{"formula": "Sr₅FeTi₄O₁₅", "sg": "C2/m", "xc": "r2SCAN+U", "average Bader volume per Sr atom [Å3]": 15.5, "average Bader volume per Fe atom [Å3]": 6.7, "average Bader volume per Ti atom [Å3]": 6.6, "average Bader volume per O atom [Å3]": 12.4}
{"formula": "VAsO4", "sg": "P21/c", "xc": "r2SCAN", "compression modulus [GPa]": 94}
{"formula": "La2Fe2O3S2", "sg": "I4/mmm", "xc": "r2SCAN", "mean atoms-in-molecules (AIM) charge on La [e]": 2.07, "mean atoms-in-molecules (AIM) charge on Fe [e]": 1.20, "mean atoms-in-molecules (AIM) charge on O [e]": -1.34, "mean atoms-in-molecules (AIM) charge on S [e]": -1.26}
{"formula": "Sc₃TaAl₈", "sg": "R3m", "xc": "r2SCAN", "E_f [eV atom⁻¹]": -0.46}
{"formula": "CrF₃", "sg": "R3̄", "xc": "r2SCAN+U+rVV10", "valence-band hole effective mass within the ab plane [mₑ]": 16}
{"formula": "V4Mo3", "sg": "R-3m", "xc": "r2SCAN", "density of states within about 0.4 eV of the Fermi energy [states/eV per atom]": 0.945}
{"formula": "KReO₄", "sg": "I4₁/a", "xc": "r2SCAN", "frequency of the highest optical mode at q = 0 neglecting LO–TO splitting [cm⁻¹]": 998, "position of the strongest Raman peak between 120 and 400 cm⁻¹ [cm⁻¹]": 343, "dS/dΩ of the strongest Raman line within 120–400 cm⁻¹ [10⁻⁹ per cm and steradian]": 65.2, "area of the most intense Raman band in the 120–400 cm⁻¹ range as a percentage of the full-spectrum area [%]": 14, "total Raman efficiency S_tot in the 120–400 cm⁻¹ window without LO lines [10⁻⁹ per cm and steradian]": 164.6}
{"formula": "BaAgGa₂Ge", "sg": "Imm2", "xc": "r2SCAN", "Re(ε) at 633 nm": 7.4, "imaginary part of the dielectric constant at a wavelength of 633 nm": 22}